r2SCAN gives W2MoNiB3 (Cmcm) a C11 of 567 GPa, a C12 of 246 GPa, a C13 of 219 GPa, a C22 of 593 GPa, a C23 of 179 GPa and a C33 of 626 GPa.
r2SCAN+rVV10 gives triclinic C12H11IO4 (#2) a C45 of -1.4 GPa, a C46 of 0.2 GPa and a C56 of -0.4 GPa.
r2SCAN predicts that tetragonal TaPt4Zn3 intermetallic (#123) has a C11 of 360 GPa, a C12 of 113 GPa, a C13 of 167 GPa, a C33 of 263 GPa, a C44 of 97.0 GPa and a C66 of 61.7 GPa.
r2SCAN+rVV10 predicts that CoN2Se2 (C2/m) (remark: elastically unstable) has a C44 of -0.6 GPa, a C55 of 4.9 GPa, a C66 of 22.8 GPa, a C15 of 1.8 GPa, a C25 of -0.6 GPa and a C35 of -1.6 GPa.